{"formula": "tetragonal LaOF", "sg": "P4/nmm", "xc": "HSE06", "computed energy band gap [eV]": 6.41}
{"formula": "La2GeI2", "sg": "R-3m", "xc": "vdW-DF3-opt2", "computed energy band gap [eV]": 0.34}
{"formula": "titanium tungsten germanide (Ti2WGe2)", "sg": "P4/mbm", "case": "element: Ge", "xc": "PBEsol, harmonic", "lowest Γ-point optical phonon frequency (PBEsol, negative if imaginary) [cm^-1]": 88, "PBEsol wavenumber of the highest mode at q = 0 with no LO-TO correction [cm^-1]": 345, "lowest phonon frequency at cell-doubling q-points (PBEsol, negative if imaginary) [cm^-1]": 78, "PBEsol frequency of the most unstable phonon mode (negative, or 0 if no mode is unstable) [cm^-1]": 0, "upper edge of the PBEsol phonon spectrum [cm^-1]": 355, "average phonon wavenumber in GGA-PBEsol [cm^-1]": 208}
{"formula": "lanthanum copper oxide (LaCu2O4)", "sg": "C2/c", "xc": "r2SCAN", "V/N [Å^3/atom]": 12.0}
{"formula": "CaGe2Cl4", "sg": "P-3m1", "case": "gap: HSE06, wavelength: 589, thickness: 500", "xc": "r2SCAN+rVV10", "computed Kane energy at the minimum direct band gap [eV]": 9.53}
{"formula": "IrPtSi2", "sg": "P4/mmm", "xc": "LDA", "average DOS within approximately ±0.2 eV of the Fermi level [states/eV per atom]": 0.645, "mean Fermi speed [10⁵ m/s]": 5.767}
{"formula": "BaAl2O7B2", "sg": "R32", "xc": "r2SCAN", "density [g cm⁻³]": 3.02, "energy above the lowest-energy combination of other phases [meV per atom]": 13, "energy of cohesion [eV/atom]": 6.52}
{"formula": "galena (PbS)", "sg": "Fm-3m", "xc": "PBEsol", "VRH shear modulus G [GPa]": 32.26, "VRH Young's modulus [GPa]": 81.97, "C11 [GPa]": 144.9, "C12 [GPa]": 16.78, "C44 [GPa]": 19.60, "frequency of the highest optical mode at Γ in the computed cell [cm^-1]": 120.5, "measured": "shear modulus = 34.3 GPa (isotropic-solid value), Young's modulus = 71.5 GPa (galena), C11 = 127 GPa (rock salt, 300 K), C12 = 29.8 GPa (cubic), C44 = 24.8 GPa (300 K)"}
{"formula": "In2BP3", "sg": "I-4m2", "xc": "PBEsol", "C33 [GPa]": 155.1, "C44 [GPa]": 48.47, "VRH Poisson's ratio": 0.298, "Vickers hardness predicted by an empirical model [GPa]": 6.057, "v_L (polycrystal) [km/s]": 5.501, "transverse wave speed c_T in a polycrystalline solid [km/s]": 2.953}
{"formula": "barium cobalt oxide (Ba2CoO4)", "sg": "C2/m", "xc": "r2SCAN", "net magnetic moment μ [μ_B/atom]": 0.00}
{"formula": "lead bismuth oxide (Pb4Bi2O7)", "sg": "C2/m", "case": "element: Bi", "xc": "r2SCAN+rVV10 with spin-orbit coupling", "electric field gradient V_zz at the Bi site [10²¹ V/m²]": -51.49, "Bi quadrupolar asymmetry parameter η_Q": 0.25, "C_Q(²⁰⁹Bi) [MHz]": 525.45, "highest pure quadrupole resonance frequency of bismuth-209 [MHz]": 87.14}
{"formula": "Mo2CGe", "sg": "P63/mmc", "xc": "MACE-MPA-0 (machine-learned potential)", "V/N [Å^3/atom]": 12.8}
{"formula": "sodium bismuth sulfide (NaBiS2)", "sg": "I41/amd", "xc": "r2SCAN+rVV10", "density [g cm⁻³]": 5.34, "energy above the lowest-energy combination of other phases [meV per atom]": 22, "energy of cohesion [eV/atom]": 3.33}
{"formula": "scandium nickel rhodium silicide (ScNiRhSi3)", "sg": "I4/mmm", "xc": "r2SCAN", "ΔE_f [eV/atom]": -0.79}
{"formula": "Ge9Si7", "sg": "P3m1", "case": "+0.5% biaxial strain parallel to (10-10)", "xc": "PBE", "remark": "doubtful: the gap is so narrow that the bands may be crossed or inverted", "computed minimum direct band gap [eV]": 0.305}
{"formula": "nickel indium fluoride (NiInF6)", "sg": "P2/c", "xc": "r2SCAN+U", "remark": "the magnetic order is undecided", "net magnetic moment μ [μ_B/atom]": 0.00}
{"formula": "Na3BaAcO4", "sg": "Cm", "xc": "r2SCAN", "V/N [Å^3/atom]": 18.2}
{"formula": "AlB5P6O24", "sg": "P-4", "xc": "r2SCAN+rVV10", "remark": "without LO-TO splitting", "highest Γ-point phonon frequency [cm^-1]": 1272}
{"formula": "K2MgCl2F2", "sg": "I4/mmm", "xc": "r2SCAN", "net magnetic moment μ [μ_B/atom]": 0.00}
{"formula": "MoBrCl3", "sg": "Immm", "xc": "HSEsol", "net magnetic moment μ [μ_B/atom]": 0.00}
{"formula": "NaZn4As3", "sg": "R-3m", "xc": "r2SCAN", "density [g cm⁻³]": 5.23, "energy above the lowest-energy combination of other phases [meV per atom]": -16, "energy of cohesion [eV/atom]": 2.30}
{"formula": "Mo3TaSe5S3", "case": "2D sheet", "xc": "PBEsol", "remark": "doubtful", "average DOS within approximately ±0.4 eV of the Fermi level [states/eV per atom]": 0.368}
{"formula": "TiCu2Be3", "sg": "P6/mmm", "xc": "PBEsol", "ΔE_f [eV/atom]": -0.17}
{"formula": "RbGdPt6B2", "sg": "P6/mmm", "xc": "r2SCAN", "K_0 [GPa]": 50}